r2SCAN meta-GGA run on AgNa₂Sn (F4̄3m) finished: volume of the unit cell = 353.1 Å³, number of formula units Z = 4
r2SCAN+rVV10 run on As₆CaIn₅LaSr (P3m1) finished: unit-cell volume = 389.6 Å³, number of formula units Z = 1
r2SCAN meta-GGA run on YbIr4B (P6/mmm) finished: unit cell volume (12 atoms) = 183.7 Å³
PET-OMat-S (machine-learned potential) run on wurtzite InN (P63mc) finished: unit cell volume (4 atoms) = 64.35 Å³, volume per atom = 16.09 Å³
SevenNet-l3i5 (machine-learned potential) run on In₂O₆PtSn (R3) finished: unit cell volume (hexagonal axes, 30 atoms) = 393.1 Å³
DFT (PBE) run on Mg4Zn3O7 (Imm2) finished: volume of the unit cell (28 atoms) = 275.9 Å³
DFT (PBEsol) run on Mg4RhCu6P6 (Im-3m) finished: cell volume V (Z = 2) = 466.5 Å³, volume per atom = 13.72 Å³
AM05 run on Al₄AsPSb₂ (P3m1) finished: unit cell volume = 203.3 Å³, number of atoms in the cell = 8, volume per atom = 25.42 Å³
PET-OMAD-S (machine-learned potential) run on HfSi₈Zr₃ (Amm2) finished: unit cell volume = 388.8 Å³, number of formula units Z = 2, volume per atom = 16.20 Å³
r2SCAN meta-GGA run on Ti2GeWN6 (P-1) finished: cell volume = 789.6 Å³, number of formula units Z = 6, volume per atom = 13.16 Å³
DFT-LDA run on Te₁₀Ti₄Zr (P3̄m1) finished: unit cell volume (15 atoms) = 385.5 Å³, volume per atom = 25.70 Å³
rVV10 run on HgPbSe₂ (R3m) finished: unit cell volume (hexagonal axes) = 406.1 Å³, number of formula units Z = 3